HSE06 run on CuZn2AlS4 (I-42m), (110) surface, ending in Zn2S2 over CuAlS2, from the bulk band edges finished: surface electron affinity = 3.3 eV
r2SCAN run on Cu2BeGeS4 (I-42m, No. 121), (101) slab, terminated by a half layer of Be, with S beneath, from the bulk band edges finished: surface electron affinity = 4.8 eV
r2SCAN run on Sr2ZnPAs (Cmc2_1, No. 36), (110) slab, 8.2 Å thick finished: surface electron affinity = 1.7 eV
HSE06 run on BiN2F3 (P2_1/m, No. 11), (10-4) slab, terminated by 3 F (out of BiN2F3), with BiN2 (out of BiN2F3) and BiN2F3 beneath, from the bulk band edges finished: surface electron affinity = 2.5 eV
HSE06 run on FeCrO3 (R-3, No. 148), (10-11) slab, O-terminated, with Fe beneath, from the bulk band edges finished: surface electron affinity = 4.2 eV
HSE06 run on Mg3Fe4V6O24 (P-1, No. 2), (010) slab, terminated by O (out of FeO3), with FeO2 (out of FeO3) and V beneath, from the bulk band edges finished: surface electron affinity = 4.8 eV
HSE06 run on KCuO2 (Cmcm, No. 63), (010) slab, K-terminated, with 2 O beneath, from the bulk band edges finished: surface electron affinity = 1.4 eV
HSE06 run on Mg3NiO4 (Pm-3m, No. 221), (100) slab, MgNiO2-terminated, with Mg2O2 beneath, from the bulk band edges finished: surface electron affinity = 0.9 eV
HSE06 run on Cs2Ge2Se5 (C2/c, No. 15), (100) slab, Se-terminated, with Se and Cs beneath, from the bulk band edges finished: surface electron affinity = 2.9 eV
HSE06 run on MnAlSi (I4mm, No. 107), (001) slab, Si-terminated, with Mn beneath, from the bulk band edges finished: surface electron affinity = 3.7 eV
r2SCAN run on K2Sn(NH2)6 (R-3, No. 148), (0001) slab, K-terminated, with 3 H beneath, from the bulk band edges finished: surface electron affinity = 1.4 eV
HSE06 run on RbNdW2O8 (C2/c), (001) surface, ending in O over O and O, from the bulk band edges (remark: 4f levels left out) finished: surface electron affinity = 2.9 eV
r2SCAN+U run on WOF3 (P2_12_12_1, No. 19), (101) slab, F-terminated, with a half layer of F, F, F and W beneath, from the bulk band edges finished: surface electron affinity = 6.8 eV
HSE06 run on RbInS2 (C2/c), (110) surface, ending in 2 S over In, from the bulk band edges finished: surface electron affinity = 2.8 eV
r2SCAN run on Pb4SSeTe2 (C2/m, No. 12), (010) slab, 11.0 Å thick finished: surface electron affinity = 4.1 eV
r2SCAN run on Sr3Mg2Cu2As4 (P-3m1, No. 164), (01-11) slab, terminated by Sr (out of SrAs), with Cu, As (out of SrAs) and As beneath, from the bulk band edges finished: surface electron affinity = 1.5 eV
LDA run on Fr2AsOF5 (I4mm, No. 107), (100) slab, 12.7 Å thick finished: surface electron affinity = 2.8 eV
HSE06 run on Cd4OS3 (Pmn21), (010) surface, ending in Cd2S2 over CdO, from the bulk band edges finished: surface electron affinity = 5.1 eV
HSE06 run on Zn2GaO2N (Cmc21), (100) surface, ending in ZnO over GaN, from the bulk band edges finished: surface electron affinity = 3.8 eV
HSE06 run on Ga2GeTe (I-42d, No. 122), (101) slab, terminated by a half layer of Te, with Ga beneath, from the bulk band edges finished: surface electron affinity = 4.1 eV
r2SCAN+rVV10 run on TlDyTe2 (R-3m), (0001) surface, ending in half a plane of Tl over Te, from the bulk band edges (remark: 4f levels left out) finished: surface electron affinity = 2.6 eV
HSE06 run on Ca2MgO3 (P-3m1), (21-32) surface, ending in Ca2MgO3 over Ca2MgO3, from the bulk band edges finished: surface electron affinity = -0.6 eV
rVV10 run on Hf3ZrSe6Te2 (Cm), sheet, 1 layer finished: surface electron affinity = 5.0 eV
BLYP+D3 run on SbS2, Bi substituting for S (next to 1 Sb) in a sheet, 1 in 20 (remark: doubtful: the cells may differ in a second way, such as a distortion that only some of them made, so their differences needn't come from the stated change) finished: electron affinity = 4.1 eV
r2SCAN+U run on K2NaNiF6 (I4/mmm), (101) surface, ending in half a plane of Na over K, from the bulk band edges finished: surface electron affinity = 4.4 eV
r2SCAN+rVV10 run on β-RbCrCl3, (100) slab, 6.0 Å thick (remark: not the ground state) finished: surface electron affinity = 2.8 eV
r2SCAN run on BaBiO2I (Cmcm), (110) surface, ending in Ba over I, from the bulk band edges finished: surface electron affinity = 1.1 eV
HSE06 run on monoclinic Gd2O3, (100) slab, O-terminated, with Gd beneath, from the bulk band edges finished: surface electron affinity = 0.8 eV; vs experiment: Gd2O3 (Ia-3): surface electron affinity = 2.5 eV